First-principles data

Q: What does MACE-MPA-0 (machine-learned potential) give for Ca_W in β-P₂W (1 of 12 replaced)?
A: The substitution energy is 1.91 eV.

Q: What does PET-OMat-S (machine-learned potential) give for B_N (4-fold site) in Hf₄N₅ in I4/m (1 of 20 replaced)?
A: The substitution energy is 4.08 eV.

Q: What does r2SCAN+D3(BJ)-ATM+SOC give for Ta_Ir in CoSb2-type IrN₂ (1 of 12 replaced)?
A: The substitution energy is -2.12 eV.

Q: What does PET-OMat-S (machine-learned potential) give for Ti_Sc (site 2 of 3) in InN₄Sc₃ in Pmmn (1 of 12 replaced)?
A: The substitution energy is 0.76 eV.

Q: What does DFT-HSE06 give for Bi substituting for Ge in Cu2ZnGeS2Te2 in Fmm2 (1 in 4)?
A: The substitution energy is 0.93 eV.

Task: estimate the r2SCAN+SOC result for Re_Si in fluorite-type CoSi₂ (1 of 16 replaced).
Answer: substitution energy 0.72 eV

Q: What does DFT-HSE06 give for Zn substituting for Sn in L12 Pd3Sn in Pm-3m (1 in 8) (remark: doubtful)?
A: The substitution energy is 0.88 eV.

Task: estimate the PET-OMat-S (machine-learned potential) result for As_Te in 1T-SiTe₂ (1 of 36 replaced) (remark: doubtful: it includes the strain energy of another functional's geometry).
Answer: substitution energy 0.55 eV

Task: estimate the DFT-HSE06 result for Sb_Bi in BaBiP₂Pd₄ in P4/mmm (1 of 4 replaced) (remark: doubtful: it includes the strain energy of another functional's geometry).
Answer: substitution energy -0.40 eV

Q: What does DFT (LDA) give for Nb_Hf (next to 4 Se and 2 Te) in Hf₃Se₅Te₃Zr in P1 (1 of 6 replaced) (remark: doubtful: it includes the strain energy of another functional's geometry)?
A: The substitution energy is 1.70 eV.

Task: estimate the PET-MAD-S 1.6 (machine-learned potential) result for Sn_Ge (10-fold site) in Ge₅La in Immm (1 of 20 replaced).
Answer: substitution energy 0.03 eV

Q: What does MACE-MPA-0 (machine-learned potential) give for Ge_Al in CsCl-type AlPd (1 of 16 replaced)?
A: The substitution energy is 1.31 eV.

Q: What does r2SCAN+rVV10 give for In substituting for Sn (site 1 of 2) in CrPd12Sn3 in P4/mmm (1 in 6) (remark: doubtful: it includes the strain energy of another functional's geometry)?
A: The substitution energy is 0.07 eV.

Q: What does DFT-PBEsol give for C_B in B₂Rh₃Tb in P6/mmm (1 of 12 replaced)?
A: The substitution energy is 1.84 eV.

Q: What does BLYP give for O substituting for N in Ba2NH in R3m (1 in 7) (remark: doubtful: it includes the strain energy of another functional's geometry)?
A: The substitution energy is -3.03 eV.

Q: What does r2SCAN+rVV10 give for Mo_Hf in Al₃Hf₂Ni in P6₃/mmc (1 of 12 replaced)?
A: The substitution energy is 0.42 eV.

Task: estimate the r2SCAN+D4 result for Ba_La (site 3 of 4) in LaP₂ in Cc (1 of 8 replaced) (remark: doubtful: it includes the strain energy of another functional's geometry).
Answer: substitution energy 2.10 eV

Q: What does DFT-r2SCAN give for Te_As in AsPSb₂Sc₄ in P2/m (1 of 4 replaced)?
A: The substitution energy is 0.37 eV.

Task: estimate the DFT-PBEsol result for Cu_Ca in CaCl₆Li₂Mg in R3 (1 of 4 replaced).
Answer: substitution energy 6.45 eV

Q: What does vdW-DF2 give for Sr_Ba in BaGaZn in P6₃/mmc (1 of 8 replaced) (remark: doubtful: it includes the strain energy of another functional's geometry)?
A: The substitution energy is 0.02 eV.

Task: estimate the DFT-r2SCAN result for La_Sr in AlSn₃Sr₂Zn₄ in P4̄m2 (1 of 8 replaced).
Answer: substitution energy -0.43 eV

Q: What does r2SCAN+rVV10 give for Ag_Rh in GaRhV₆ in Pm3̄ (1 of 4 replaced)?
A: The substitution energy is 2.72 eV.

Task: estimate the MACE-MPA-0 (machine-learned potential) result for S_Br in Br₂CuLi₄N in Immm (1 of 10 replaced).
Answer: substitution energy 0.22 eV

Task: estimate the MS1 result for Lu substituting for Ti (11-fold site) in Ti2Sn in P63/mmc (1 in 24) (remark: doubtful: it includes the strain energy of another functional's geometry).
Answer: substitution energy 0.52 eV

Q: What does DFT-PBEsol give for Co_Ti in InNTi₂ in P6₃/mmc (1 of 16 replaced)?
A: The substitution energy is 2.84 eV.

Q: What does DFT-r2SCAN give for Au_Rh in La₂NiRh₃ in R3̄m (1 of 12 replaced)?
A: The substitution energy is 0.06 eV.

Task: estimate the DFT-PBEsol result for Hf_Sc in CrO₈SbSc₂ in Cmmm (1 of 8 replaced).
Answer: substitution energy -1.33 eV

Q: What does DFT (LDA) give for As_Si (site 2 of 5) in CSi₄ in Imm2 (1 of 40 replaced) (remark: doubtful: it includes the strain energy of another functional's geometry)?
A: The substitution energy is 1.39 eV.

Q: What does r2SCAN+rVV10 give for Ni_Zn (next to 1 Pd and 2 Zn) in Ba₃Pd₂Zn₄ in C2/m (1 of 12 replaced) (remark: doubtful: it includes the strain energy of another functional's geometry)?
A: The substitution energy is 0.49 eV.

Q: What does DFT-HSE06 give for Be_Au (next to 10 Au and 2 Sn) in zeta′-Au₅Sn (1 of 20 replaced) (remark: doubtful: it includes the strain energy of another functional's geometry)?
A: The substitution energy is 0.54 eV.

Q: What does PET-OMat-S (machine-learned potential) give for Au substituting for Cd (site 1 of 7) in Cd7HgSe7Te in P3m1 (1 in 21)?
A: The substitution energy is 1.73 eV.

Q: What does mBEEF give for I_S in S₄V₅ in I4/m (1 of 12 replaced) (remark: doubtful: it includes the strain energy of another functional's geometry)?
A: The substitution energy is 3.25 eV.